- non-crystalline As25Si15Se37.8Te22.2: HSE06 (remark: a learned potential made the glass) theoretical gap without tail states 1.878 eV